{"formula": "ScCoSi", "sg": "Pnma", "xc": "PBE", "formation energy [eV per atom]": -0.84}
{"formula": "H6Si2O", "sg": "I41md", "xc": "PBE", "calculated band gap [eV]": 5.29}
{"formula": "Mg2PN3", "sg": "Cmc21", "xc": "r2SCAN+rVV10", "formation energy [eV per atom]": -1.18}
{"formula": "Tl4Cu3F12", "sg": "Immm", "xc": "r²SCAN", "density [g/cm³]": 6.98, "cohesive energy [eV/atom]": 3.46}
{"formula": "K4(CO3)(O2)", "sg": "P-1", "xc": "PBEsol", "volume [Å³ per atom]": 18.3}
{"formula": "Sr2Mn2CuSb4", "sg": "P4mm", "xc": "r²SCAN", "largest atomic moment [μB]": 4.13, "magnetisation [T]": 0.00, "size of the spin polarisation at Fermi level [%]": 0.0, "lead of parallel spins over the best other order [meV per magnetic atom]": -219}
{"formula": "HfTi3Al2", "sg": "P-6m2", "xc": "PBEsol with the coupling to phonons", "Sommerfeld coefficient γ [mJ/(mol K²)]": 20.32}
{"formula": "K2V4O9", "sg": "P-1", "xc": "r2SCAN+U", "density [g/cm³]": 2.92, "energy above competing phases [meV/atom]": 15}
{"formula": "La3InI3", "sg": "Pm-3m", "xc": "r2SCAN+rVV10", "formation energy [eV per atom]": -1.27}
{"formula": "BiCdO2Br", "sg": "I4mm", "xc": "optB86b-vdW", "volume [Å³ per atom]": 19.1}
{"formula": "CdFeS2", "sg": "R-3m", "xc": "HSE06", "calculated band gap [eV]": 1.67}
{"formula": "zinc-blende SiGe", "case": "-2.4% biaxial strain in the (001) plane", "xc": "PBEsol", "lowest optical phonon at the zone centre (negative if imaginary) [cm⁻¹]": 419.7}